When the Vac$_{\mathrm{Si}}$–As$_{\mathrm{Si}}$ pair in α-quartz SiO$_2$ (P3$_2$21) is calculated with PBE0 (remark: As_Si–v_Si(+1) may not be converged), the transition level above valence band (+1/0) is 2.87 eV.